Task: estimate the GGA-PBEsol result for cubic IrCu3N (Pm-3m, no. 221).
Answer: volume of the conventional unit cell (5 atoms) 55.43 Å³

Q: What does PET-OMat-S (machine-learned potential) give for rhombohedral BePb3STe3 (R3m, no. 160)?
A: The cell volume (hexagonal axes, 24 atoms) is 841.2 Å³.

Q: What does GGA-PBEsol give for Pb2Mn2STe3 (C2/m) (remark: not the ground state)?
A: The unit cell volume is 412.0 Å³ and the number of atoms in the cell is 16.

Task: estimate the r2SCAN+rVV10 result for GdV3O9 (P21/m).
Answer: unit cell volume 279.8 Å³, number of atoms in the cell 26 and volume per atom 10.76 Å³

Task: estimate the r²SCAN result for monoclinic Na5Zr2F13 (C2/m, no. 12).
Answer: unit cell volume 528.4 Å³ and number of formula units Z 2

Task: estimate the GGA-PBEsol result for orthorhombic Ag3PtCu2Al10 (Amm2, no. 38).
Answer: cell volume (Z = 2) 487.9 Å³

Task: estimate the HSE result for rhombohedral bismuth zinc titanate (R3, no. 146).
Answer: unit-cell volume (hexagonal axes, Z = 3) 387.6 Å³ and volume per atom 12.92 Å³

Q: What does PET-OMAD-S (machine-learned potential) give for tetragonal CuAgIn2Se4 (I-4, no. 82)?
A: The unit cell volume is 410.4 Å³ and the number of formula units Z is 2.

Q: What does r²SCAN give for Ba2Zn2PBiO (Cm)?
A: The unit cell volume is 342.6 Å³, the number of atoms in the cell is 14 and the volume per atom is 24.47 Å³.

Task: estimate the r²SCAN result for orthorhombic Sc2AgS (Cmcm, no. 63).
Answer: conventional cell volume (Z = 4) 309.1 Å³

Task: estimate the HSE12s+SOC result for HfCoZn (Cmcm).
Answer: unit cell volume 186.0 Å³ and number of atoms in the cell 12

Task: estimate the r²SCAN result for Ru2Ni (P4/nmm).
Answer: unit-cell volume (6 atoms) 75.76 Å³